Calculated properties

r2SCAN+rVV10 run on RhSbAs (100) surface (P21/c, no. 14) finished: surface formation energy = 1.30 J/m2
r2SCAN+rVV10 run on CsRb2CaBr5 (Immm, no. 71) finished: magnitude of the Rb quadrupole coupling constant = 8.74 MHz, maximum rubidium nuclear quadrupole resonance (NQR) frequency = 4.39 MHz, electric field gradient V_zz at Ca = 0.56 ×10²¹ V/m², asymmetry parameter η of the Ca EFG tensor = 0.61, magnitude of the Ca quadrupole coupling constant = 0.557 MHz, maximum calcium nuclear quadrupole resonance (NQR) frequency = 0.115 MHz
HSE06 hybrid DFT run on BiRh2Te3 (P-3m1, no. 164) finished: calculated fundamental gap including spin–orbit effects = 0.00 eV
HSE06 hybrid DFT run on Lu2GeSiO7 (Cm, no. 8), neutral vacancy on the O sublattice (V_O) (site 3 of 5), 33-atom cell, chemical potentials of the pure elements finished: E_f = 4.48 eV
r2SCAN+rVV10 run on C8H10CdClN5O2S2 (P21, no. 4) finished: minimum N–H interatomic distance = 1.01 angstrom, minimum C–H interatomic distance = 1.08 angstrom, minimum C–O interatomic distance = 1.26 angstrom, minimum C–N interatomic distance = 1.32 angstrom, first-neighbor distance r(C–C) = 1.36 angstrom, minimum C–S interatomic distance = 1.72 angstrom
r2SCAN meta-GGA run on Sr3AcSb2N (Immm) finished: r²SCAN energy gap without spin-orbit interaction = 0.55 eV
r2SCAN meta-GGA run on Sc6GaAs2S3 (C2/m, no. 12) finished: N_3d(E_F) of Sc in states/(eV·Sc atom) = 0.43, N_4s(E_F) of Ga in states/(eV·Ga atom) = 0.003, N_4p(E_F) of Ga in states/(eV·Ga atom) = 0.34, N_4s(E_F) of As in states/(eV·As atom) = 0.002, N_4p(E_F) of As in states/(eV·As atom) = 0.069, N_3p(E_F) of S in states/(eV·S atom) = 0.047
r2SCAN meta-GGA run on NbVW (P4/nmm) finished: N(E_F) with SOC = 1.08 per eV per atom, cohesive energy with SOC = 6.19 eV/atom